Calculated properties

## B1 AgF, r2SCAN-optimized structure
RPA results
ΔH_f: -1.02 eV atom⁻¹
observed: formation enthalpy -48.5 kcal/mol (NaCl type, 298 K)

## Sr3BN3 [#123]
DFT-r2SCAN results
calculated min. direct gap: 0.89 eV

## MgZn2MnO4 [#121]
r2SCAN+U results
mean Bader charge on magnesium atoms: 1.73 e
mean Bader charge on zinc atoms: 1.26 e
mean Bader charge on manganese atoms: 1.43 e
mean Bader charge on oxygen atoms: -1.42 e

## Sr3Pd4Sn2 [C2/m]
DFT-r2SCAN results
stiffness matrix element C11: 78.0 GPa
stiffness matrix element C12: 39.0 GPa
stiffness matrix element C13: 40.6 GPa
stiffness matrix element C22: 118 GPa
stiffness matrix element C23: 60.4 GPa
stiffness matrix element C33: 101 GPa

## CrOs3 [#194]
DFT-r2SCAN results
magnetic moment per atom: 0.00 μB/atom

## CuHg2GaS4 [I-4]
HSE06+SOC results
intrinsic charge-carrier density (n_i, 600 K): 1.9e+15 cm^-3
intrinsic charge-carrier density (n_i, 900 K): 9.3e+16 cm^-3

## K2FeP2O7 [#113]
r2SCAN+U and HSE06 results
remark: signs depend on the cell's orientation
piezoelectric tensor component e14: -0.03 C/m²
piezoelectric tensor component e36: -0.14 C/m²

## Ag2CuZnF6 [P21/c]
DFT-r2SCAN results
stiffness matrix element C46: -1.4 GPa

## CaRu2Ge2 [#70]
DFT-r2SCAN results
interband imaginary permittivity ε″ at 3 eV: 12
interband imaginary permittivity ε″ at 5 eV: 7.2

## BaCuSeF [#129], Ni-for-Cu substitution
r2SCAN with HSE06 band edges results
zero-phonon transition energy for hole capture by the q = -1 defect: 1.51 eV
lattice reorganization energy λ (h⁺ capture, initial q = -1): 0.34 eV
mean phonon energy ħω for hole capture at q = -1: 16 meV
Huang–Rhys factor S (lower bound, hole capture, q = -1): 21.3
classical hole capture barrier (q = -1): 1.00 eV
peak emission energy E_em for hole capture at charge -1 (if radiative): 1.17 eV

## ScPd4In3 [#139]
DFT-r2SCAN results
ΔH_f: -0.73 eV atom⁻¹

## Ag2Au6Zn3 [C2/m]
DFT-r2SCAN results
ρλ along the worst axis: 13.0 ×10⁻¹⁶ Ω m²

## AcCrPoO6 [P-31c]
r2SCAN+SOC results
orbital contribution to the Cr magnetic moment with spins oriented along [0.07 0 1]: -0.030 μ_B
Cr orbital moment for magnetization along [120]: -0.034 μ_B

## SrCa2In2Ge [#63]
DFT-r2SCAN results
unscreened plasma energy of the conduction electrons: 2.75 eV
minimum principal-axis bare plasma energy ħω_p,min: 1.34 eV
lowest plasmon excitation energy: 11.41 eV
solar energy absorption of an opaque layer: 51 %
daylight transmission at 10 nm thickness: 27 %
hyperbolic window width: 0.57 eV

## BaAc2MnS5 [#140]
r2SCAN+rVV10 results
n(Ba 5p) per atom summed over filled states: 6.0
centroid of the occupied Ba 5p PDOS (E_VBM = 0): -12.82 eV
n(Mn 3d) per atom summed over filled states: 5.4
centroid of the occupied Mn 3d PDOS (E_VBM = 0): -2.43 eV
n(Ac 6d) per atom summed over filled states: 1.9
n(Ac 5f) per atom summed over filled states: 0.5

## BaSi7P10 [#1], small electron polaron
DFT-r2SCAN results
remark: no self-trapped carrier was found
polaron self-trapping energy: 0.00 eV

## Ba2Zn2As2O [#12]
DFT-r2SCAN results
ΔH_f: -1.41 eV atom⁻¹

## BN, C interstitial migration, hexagonal, neutral charge state, unpaired electrons: 2
RPA+ on HSE06's orbitals results
remark: this method missed its lab check
migration barrier in the (0 0 1) plane: 0.55 eV

## Sc3Pd2 [P4/mmm]
DFT-r2SCAN results
remark: metallic, and in good metals electrons carry most of the heat
B/G ratio: 2.36
longitudinal speed of sound: 5.01 km s⁻¹
speed of sound (transverse waves): 2.61 km s⁻¹
mean sound velocity v_m: 2.92 km s⁻¹
Debye temperature: 324 K
κ_L,min: 0.79 W/m·K

## RbNbOI4 [#5]
r2SCAN+rVV10 results
cell volume per atom: 34.0 Å^3/atom

## Li8TaNb7O24 [R3], interstitial H
DFT-HSE06 results
300 K emission peak width (FWHM) for capture of a VBM hole by the 0 charge state: 0.66 eV

## rhombohedral CaCN2(11-20)/trigonal SnSe2(0001)
r2SCAN+rVV10 results
work of separation (WoS): 0.37 J m⁻²
minimum atom–atom distance between film and substrate: 2.99 Å
interface dipole potential step ΔV: -0.88 eV

## TlBa2(OH)7 [#15]
DFT-HSE06 results
calculated band-gap energy: 4.11 eV

## CrHfC2 [I41/amd]
DFT-HSE06 results
remark: doubtful: it includes the strain energy of another functional's geometry
ΔH_f: -0.17 eV atom⁻¹